Ti$_{3}$O$_{3}$N$_{2}$ (Cmc2$_{1}$, No. 36) | DFT (r2SCAN) | upper-bound estimate of the polarization reversal barrier E$_{b}$ 108 meV per atom | polar double-well depth (upper bound) 108 meV per atom | upper limit on the intrinsic ferroelectric switching field E$_{sw}$ 36.7 MV/cm | total-energy difference E(nonpolar reference) − E(polar) 108 meV per atom